crystal, space group, functional, remark, result
LiMg, P-6m2, DFT (r2SCAN), -, unit-cell volume (2 atoms) 42.69 Å³
NbSiC2, P3m1, PET-OMat-S (machine-learned potential), -, unit-cell volume (Z = 2) 99.59 Å³; volume per atom 12.45 Å³
SeTe2, P6_3/mmc, r2SCAN+rVV10, -, unit-cell volume (Z = 2) 170.6 Å³; volume per atom 28.43 Å³
Cl2N2SiSr2, C2/m, SevenNet-0 (machine-learned potential), -, unit-cell volume 322.8 Å³; number of formula units Z 2
double perovskite AlNbO6Sr2, -, DFT (LDA), -, unit-cell volume (Z = 4) 455.2 Å³
Br6HfLi2, R-3, r2SCAN+rVV10, -, "unit-cell volume (hexagonal axes, 27 atoms) 713.9 Å³"
S2SeSr4Te, Cmmm, PET-OMat-S (machine-learned potential), -, unit-cell volume 501.6 Å³; number of formula units Z 2
CaHgKSb, P-43m, DFT (r2SCAN), -, unit-cell volume 502.4 Å³; number of formula units Z 4
ordered In0.5Al0.5P, R-3m, GFN1-xTB (tight binding), doubtful: it relaxed to a cell whose proportions differ from the given one's by over 8%, unit-cell volume (hexagonal axes) 223.0 Å³; number of atoms in the cell 12
O2Si, I4_1/amd, RPBE, -, unit-cell volume 108.0 Å³; number of atoms in the cell 12
Ge3Si2Sn, I-4m2, DFT (LDA), -, unit-cell volume (Z = 2) 279.0 Å³
VZn4Zr, F-43m, DFT (r2SCAN), -, unit-cell volume (Z = 4) 367.2 Å³
O8SiZr3, I-42m, hybrid DFT (HSE06), -, unit-cell volume 255.4 Å³; number of atoms in the cell 24; volume per atom 10.64 Å³
Cr3Sn, Pm-3n, DFT (r2SCAN), -, unit-cell volume 107.6 Å³; number of formula units Z 2; volume per atom 13.46 Å³
Hf2N, P4_2/mnm, WC, -, unit-cell volume 90.87 Å³; number of formula units Z 2
AlGa4InNSb5, Cm, PET-OMat-S (machine-learned potential), -, unit-cell volume 655.4 Å³; number of formula units Z 2